Calculated properties

r2SCAN predicts that amorphous Hf39Al32Zr29 oxide (remark: a learned potential made the glass) has a static relative permittivity ε$_{r}$ of 18.1.
r2SCAN predicts that amorphous Ti38Hf31Si25Ta6 oxide (remark: a learned potential made the glass) has a static relative permittivity ε$_{r}$ of 16.859.
r2SCAN gives amorphous Si$_{0.51}$Sr$_{0.34}$Al$_{0.15}$O$_{1.58}$ (remark: a learned potential made the glass) a static relative permittivity ε$_{r}$ of 8.368.
r2SCAN predicts that amorphous Hf$_{0.57}$Al$_{0.28}$Ba$_{0.15}$O$_{1.71}$ (remark: a learned potential made the glass) has a static relative permittivity ε$_{r}$ of 14.799.
r2SCAN gives amorphous B$_{0.56}$Ge$_{0.38}$Si$_{0.06}$O$_{1.72}$ (remark: a learned potential made the glass) a static relative permittivity ε$_{r}$ of 4.226.